monoclinic Tc(SO₄)₂ (C2/c) was studied in r²SCAN+rVV10, where its hole effective mass m_h* at 2° from [001] equals 8.5 m0. tetragonal CaPbSe₂ (P4/mmm) was studied in r²SCAN+rVV10 shifted to the HSE06 gap, where its real part of the refractive index at 589 nm with the electric field perpendicular to c equals 4.19 and its refractive index for 589 nm light polarised parallel to the c-axis equals 4.00.